At the r2SCAN meta-GGA level, BaCa2Pb3S6 (C2/m) shows a cell volume of 640.6 Å³ and a number of atoms in the cell of 24. According to PBE+U, Eu5Al2Sb6 (Pbam) has a cell volume of 842.7 Å³ and a number of formula units Z of 2.